Calculated properties

Q: What does r2SCAN+rVV10 with HSE06 band edges give for Sn_Bi in bismuthinite (bismuth(III) sulfide) (Wyck. 4c, x/a = 0.01, y/b = 0.25, z/c = 0.17) (remark: further charges may be stable)?
A: The ZPL position for electron capture by a center of charge 0 is 1.03 eV, the relaxation energy for electron capture in charge state 0 is 0.35 eV, the mean phonon energy ħω for electron capture at q = 0 is 28 meV, the lower-bound Huang-Rhys factor for capture of an electron by the defect with charge 0 is 12.7, the classical barrier for electron capture by multiphonon emission at a center of charge 0 is 0.32 eV and the vertical emission energy for radiative electron capture by the 0 state is 0.68 eV.

Task: estimate the r2SCAN result for Cu1 Sc6 Se5 (C2/m, monoclinic).
Answer: number of electrons in occupied 3d states per Cu atom 9.6, band center ε_3d − EF of occupied Cu states -3.65 eV, number of electrons in occupied 3d states per Sc atom 1.9, band center ε_3d − EF of occupied Sc states -2.73 eV, number of electrons in occupied 4p states per Se atom 4.8 and band center ε_4p − EF of occupied Se states -4.88 eV

Task: estimate the r2SCAN result for erbium selenite (P-1, triclinic) (remark: 4f levels left out).
Answer: E above hull 0.0 meV/atom and density 5.70 g/cm3

Task: estimate the PET-OMat-S (machine-learned potential) result for Hf2 Nb4 Sc1 Zr1 (Cmm2, orthorhombic) (m/n superlattice, m = 1, n = 1).
Answer: volume per atom 20.6 Å^3/atom

Task: estimate the r2SCAN+U and HSE06 result for La2MgMoO6 (P-1).
Answer: optical permittivity ε_opt 4.62, ionic permittivity 21.2, refr. index 2.15, optical anisotropy Δn 0.064, optical reflectivity at photon energies below Eg 0.133 and electronic polarizability 16.6 Å³ per formula unit

Q: What does WC give for Al1 Re1 Si1 (I4mm, tetragonal)?
A: The volume per atom is 13.5 Å^3/atom.

Q: What does r2SCAN+rVV10 give for a-Nb2O5–TiO2–HfO2–ZrO2 (42.9 mol% Nb2O5, 27.1 mol% TiO2, 18.6 mol% HfO2, 11.4 mol% ZrO2) (remark: a learned potential made the glass; this method failed its lab check; its conductivities tend to be low)?
A: The harmonic Allen-Feldman heat conductivity at 300 K is 0.847 W m⁻¹ K⁻¹ and the thermal diffusivity α at 300 K is 0.365 mm²/s.

Task: estimate the r2SCAN result for Mg2S2Cl3 (P-1).
Answer: volume per atom 26.8 Å^3/atom

Task: estimate the r2SCAN result for Pd3Te2Se6 (R-3).
Answer: λ_dip (reflectance) 460 nm and reflectance at the dip 39 %

Task: estimate the r2SCAN result for La3 Sc1 (I4/mmm, tetragonal).
Answer: C11 43.3 GPa, C12 23.1 GPa, C13 22.4 GPa, C33 48.9 GPa, C44 27.1 GPa and C66 25.3 GPa

Task: estimate the r2SCAN+rVV10 result for Rb3Mg2Br2Cl5 (I4/mmm).
Answer: magnesium electric field gradient (Vzz) -0.092 ×10²¹ V/m², EFG asymmetry (Mg) 0.00, magnitude of e²qQ/h at the Mg site 0.443 MHz, highest NQR transition frequency for Mg 0.133 MHz, bromine electric field gradient (Vzz) 9.54 ×10²¹ V/m² and EFG asymmetry (Br) 0.00

Q: What does r2SCAN+rVV10 give for Al1 Cs2 In1 Se4 (C2, monoclinic)?
A: The shortest Al–Se bond length is 2.41 angstrom, the shortest In–Se bond length is 2.58 angstrom and the shortest Cs–Se bond length is 3.70 angstrom.

Task: estimate the RPBE result for In3 O2 Y7(010) surface (Cmmm, orthorhombic) (remark: on (010), next to In and Y).
Answer: dissociative chemisorption energy of N2 with fragments on neighbouring sites at the RPBE level -2.38 eV

Q: What does r2SCAN+rVV10 give for Ho4 S4 Te3 (C2/m, monoclinic)?
A: The G is 29 GPa and the Young's modulus (Y) is 75 GPa.

Q: What does r2SCAN give for Ba11 Ir4 O24 (I41/a, tetragonal)?
A: The magnitude of the O spin magnetic moment with spin-orbit coupling is 0.14 Bohr magnetons.

Task: estimate the HSE06 result for Er2NiAs2 (P63/mmc).
Answer: Seebeck coefficient S of the undoped material at 300 K -10 uV/K, Seebeck coefficient S of the undoped material at 600 K -20 uV/K and Seebeck coefficient S of the undoped material at 900 K -26 uV/K

Q: What does r2SCAN give for Ca1 Rh1 Sr1 (Pmma, orthorhombic)?
A: The mean Bader basin volume V_Bader of Sr is 22.2 Å³, the mean Bader basin volume V_Bader of Ca is 21.0 Å³ and the mean Bader basin volume V_Bader of Rh is 42.5 Å³.

Q: What does r2SCAN+rVV10 give for Ca2SnS4 (I-42d)?
A: The net magnetic moment μ is 0.00 μ_B/atom.

Task: estimate the r2SCAN+rVV10 result for P3 Pa1 Ra2 (C2/m, monoclinic).
Answer: volume per atom 31.4 Å^3/atom

Q: What does r2SCAN+rVV10 give for Ac1 K3 La2 S6 (C2/m, monoclinic)?
A: The electron effective mass is 0.67 m₀.

Q: What does HSE06 give for Mn3Se2S4 (Pbca)?
A: The ΔEf is -0.73 eV atom⁻¹.

Task: estimate the r2SCAN result for Nb2 Pd8 Ti1 (C2/m, monoclinic).
Answer: shortest Nb–Pd bond length 2.67 angstrom and shortest Ti–Pd bond length 2.75 angstrom

Q: What does r2SCAN+rVV10 give for Br4 Cs5 F1 (I4, tetragonal)?
A: The ΔEf is -2.16 eV atom⁻¹.

Task: estimate the PBEsol result for Sr2MgPt4Ga3 (P-4m2).
Answer: mean density of states in a window of roughly ±0.4 eV centred on EF 0.435 states/eV per atom